Calculated properties

## Al2AuIr2FeTi2 (P-4m2)
r²SCAN results
largest sphere-integrated spin magnetic moment: 2.06 μ_B

## Mo4Mn3 (P6/mmm)
r²SCAN results
largest sphere-integrated spin magnetic moment: 2.74 μ_B

## CaBiGa2O6 (R3)
r²SCAN results
largest sphere-integrated spin magnetic moment: 0.19 μ_B

## Co2RuIr9 (P4/mmm)
r²SCAN results
largest sphere-integrated spin magnetic moment: 2.05 μ_B